First-principles data

According to r²SCAN+U, K3Na2Co2F12 (space group Cm) has a volume of the conventional unit cell (Z = 2) of 546.4 Å³. At the PBEsol level, CaY2Se4 (space group P2/m) shows a conventional cell volume (7 atoms) of 191.9 Å³ and a volume per atom of 27.41 Å³. At the r2SCAN level, GeNbO4 (space group P1) shows a cell volume (24 atoms) of 344.9 Å³. At the r2SCAN level, Sr2ZnGaS (space group R3m) shows a volume of the unit cell (hexagonal axes, 15 atoms) of 397.5 Å³. At the r²SCAN+rVV10 level, AuSe4S2Br2 (space group P-1) shows a unit-cell volume (9 atoms) of 236.5 Å³. At the HSE06 level, La3Mg2TaO9 (space group P21/c) shows a unit cell volume (Z = 4) of 760.2 Å³ and a volume per atom of 12.67 Å³. At the LDA level, PdRh2Al3 (space group P-3m1) shows a volume of the unit cell of 78.99 Å³ and a number of formula units Z of 1. According to PBE, LuNi2 Laves phase has a unit-cell volume of 355.4 Å³, a number of atoms in the cell of 24 and a volume per atom of 14.81 Å³. At the r2SCAN level, SrRhAl4Si2 (space group P4/mmm) shows a cell volume V (8 atoms) of 146.9 Å³. At the PET-MAD-S 1.6 (machine-learned potential) level, NbMoCN (space group P3m1) shows a volume of the unit cell (Z = 1) of 43.46 Å³. At the r²SCAN+rVV10 level, Ni4AlGe3 (space group Im-3m) shows a cell volume of 194.0 Å³ and a number of formula units Z of 2. At the r2SCAN level, AuCu3-type LaSn3 shows a cell volume (Z = 1) of 110.6 Å³.